Formula  Space group  Method  Electronic density of states N(E_F) with SO coupling [per eV per atom]
Rh3Bi  Pm-3m  r2SCAN  0.42